Calculated properties

| Compound | Space group | System | Method | Remark | Result |
|---|---|---|---|---|---|
| tetragonal Ti4AlGe7 | I-4m2 | - | r²SCAN | - | bulk modulus B 119 GPa |
| tetragonal Ti2Pd9Zn | P4/mmm | - | r²SCAN | - | R at λ = 450 nm 62 %; R at λ = 550 nm 64 %; R at λ = 633 nm 67 %; R at λ = 650 nm 66 % |
| tetragonal Ce2Pt2Pb | P4/mbm | - | r²SCAN | - | Pb 6s electron count per atom (filled states) 1.6; barycentre of the filled part of the Pb 6s band referenced to the Fermi energy -8.79 eV; Pb 6p electron count per atom (filled states) 2.6; barycentre of the filled part of the Pb 6p band referenced to the Fermi energy -2.39 eV |
| tetragonal ZnSnAs2(110)/tetragonal AlInP2(100) [zincblende (110)] heterojunction | - | - | r²SCAN+rVV10 | not checked against measurements | VBO (film − the substrate) 0.70 eV; CBO (film − the substrate) -0.83 eV |
| orthorhombic LaMg2NbN4 | Pmn21 | - | r²SCAN | - | ε(0) 13.7 |
| tetragonal Pd2CuSn | P4/mmm | Pd_Sn×, periodic cell with 32 atoms | vdW-DF-cx | - | near-Fermi-level density of states (DOS, window half-width ≈ 0.4 eV) 0.343 states/eV per atom |
| monoclinic TlPbGeTe3 | P21/m | - | r²SCAN+rVV10 | - | unscreened plasma frequency 2.12 eV; Fermi velocity v_F (rms) 6.22 ×10⁵ m/s; λ × ρ_0 69.9 ×10⁻¹⁶ Ω m²; lowest plasma frequency ω_p 0.89 eV; max. plasma freq. 3.30 eV; ρ_0λ along the best axis 29.3 ×10⁻¹⁶ Ω m² |
| cubic HfS2 | Fd-3m | P_S | DD-RSH-CAM | further charges may be stable | E(3+/1-) - E_VBM 1.02 eV; E_CBM - E(3+/1-) 0.65 eV |
| orthorhombic CaMgPtIn | Cmc21 | - | r²SCAN | - | absorption cross section per particle volume (C_abs/V) for a small sphere immersed in water, 400 to 700 nm 22 μm²/μm³; absorption cross section per particle volume (C_abs/V) for a small sphere immersed in water, 700 to 1350 nm 5.4 μm²/μm³ |
| Sc4Pd2Ag | R-3m | (0001) surface, 7.4 Å film | HSE06 | doubtful: it includes the strain energy of another functional's geometry | E_surf 1.04 J/m2 |
| orthorhombic La2HfO5 | Pnma | - | HSE06 | - | theoretical electronic band gap 5.29 eV |
| orthorhombic Cs2Zn3S4(001) surface | Ibam | - | r²SCAN+rVV10 | - | surface ionisation energy 2.65 eV |
| rhombohedral BaAl2O(BO3)2 | R32 | holes | r²SCAN + spin-orbit coupling | The holes are so heavy that they may hop rather than move in bands, which the calculation assumes | Seebeck coefficient (1e+18 cm⁻³ doping, 600 K) 843 uV/K; Seebeck coefficient (1e+19 cm⁻³ doping, 600 K) 644 uV/K; Seebeck coefficient (1e+20 cm⁻³ doping, 600 K) 446 uV/K; Seebeck coefficient (1e+21 cm⁻³ doping, 600 K) 246 uV/K |
| Nb6IrPt | Pm-3 | - | r²SCAN | - | bulk modulus B 225 GPa |
| KSrAs | Pnma | - | r²SCAN+rVV10 | - | band-gap shift per unit pressure 156 meV/GPa; theoretical bandgap volume deformation potential α_V -3.90 eV; theoretical volume deformation potential of the minimum direct band gap -3.90 eV; bulk modulus of elasticity 24.9 GPa |
| trigonal Am2O2Se | P-3m1 | - | r²SCAN | - | ⟨q_Bader⟩(Am) 1.92 e; ⟨q_Bader⟩(O) -1.32 e; ⟨q_Bader⟩(Se) -1.20 e |